DFT results

| Compound | Functional | Remark | Result |
|---|---|---|---|
| crystalline Ti3ZrC4 in contact with HfO2 | r2SCAN with HSE06 band edges | a learned potential made the glass; doubtful | Schottky barrier height for holes 3.353 eV |
| La3Si in contact with ZrO2 | r2SCAN with HSE06 band edges | a learned potential made the glass; doubtful | Schottky barrier height for holes 4.35 eV |
| MoNb in contact with Al2O3 | r2SCAN with HSE06 band edges | a learned potential made the glass; doubtful | Schottky barrier height for holes 4.40 eV |
| crystalline TaTc in contact with ZrO2, interfacial oxygen 2 nm⁻² | r2SCAN with HSE06 band edges | a learned potential made the glass; doubtful | Schottky barrier height for holes 3.977 eV |
| Cr3Ir in contact with Al2O3 | r2SCAN with HSE06 band edges | a learned potential made the glass; doubtful | Schottky barrier height for holes 4.021 eV |
| crystalline Hf3NbN4 in contact with HfO2, interfacial oxygen 7 nm⁻² | r2SCAN with HSE06 band edges | a learned potential made the glass; doubtful | Schottky barrier height for holes 3.342 eV |
| AlTc in contact with ZrO2 | r2SCAN with HSE06 band edges | a learned potential made the glass; doubtful | Schottky barrier height for holes 3.981 eV |
| largely disordered NiPb in contact with Al2O3, interfacial oxygen 2 nm⁻² | r2SCAN with HSE06 band edges | a learned potential made the glass; doubtful | Schottky barrier height for holes 3.785 eV |
| LaTi on amorphous HfSiO4 | r2SCAN with HSE06 band edges | a learned potential made the glass; doubtful | Schottky barrier height for holes 5.125 eV |
| ML BiOI/IrO2 (110) interface | r2SCAN+rVV10 with HSE06 band edges | the sheet didn't stay whole; this method failed a lab check: a barrier's change between two contacts, against spectra | Schottky barrier height for holes 2.03 eV |
| GaN/Ho0.6Al0.4O1.5 interface | r2SCAN with hybrid band edges | a learned potential made the glass; 4f levels left out | valence band lineup (semiconductor measured from the insulator) 1.17 eV |
| largely disordered AgBa in contact with ZrO2 | r2SCAN with HSE06 band edges | a learned potential made the glass; doubtful | Schottky barrier height for holes 4.373 eV |
| Co3Ir in contact with HfO2 | r2SCAN with HSE06 band edges | a learned potential made the glass; doubtful | Schottky barrier height for holes 3.515 eV |
| crystalline ScZr in contact with ZrO2, interfacial oxygen 2 nm⁻² | r2SCAN with HSE06 band edges | a learned potential made the glass; doubtful | Schottky barrier height for holes 4.386 eV |
| MgPt in contact with SiO2 | r2SCAN with HSE06 band edges | a learned potential made the glass; doubtful | Schottky barrier height for holes 5.818 eV |
| crystalline Ni3Ru in contact with Al2O3, interfacial oxygen 4.5 nm⁻² | r2SCAN with HSE06 band edges | a learned potential made the glass; doubtful | Schottky barrier height for holes 2.745 eV |
| LaZn on top of Si (110) | r2SCAN with HSE06 band edges | this method failed its lab check | Schottky barrier height for holes 0.70 eV |
| Nb3Pt in contact with ZrO2 | r2SCAN with HSE06 band edges | a learned potential made the glass; doubtful | Schottky barrier height for holes 3.869 eV |
| Os3Bi in contact with ZrO2 | r2SCAN with HSE06 band edges | a learned potential made the glass; doubtful | Schottky barrier height for holes 3.659 eV |
| Ir3Pb in contact with ZrO2 | r2SCAN with HSE06 band edges | a learned potential made the glass; doubtful | Schottky barrier height for holes 3.49 eV |
| 4H-SiC/Sc2Ti2O7 interface | r2SCAN with hybrid band edges | a learned potential made the glass | valence band lineup (semiconductor measured from the insulator) 2.15 eV |
| Au3Mo on amorphous HfO2 | r2SCAN with HSE06 band edges | a learned potential made the glass; doubtful | Schottky barrier height for holes 3.313 eV |
| amorphous Al0.7Y0.3O1.5 on 4H-SiC | r2SCAN with hybrid band edges | a learned potential made the glass | valence band lineup (semiconductor measured from the insulator) 2.535 eV |
| crystalline Zr3WN4 in contact with Al2O3, interfacial oxygen 7 nm⁻² | r2SCAN with HSE06 band edges | a learned potential made the glass; doubtful | Schottky barrier height for holes 3.369 eV |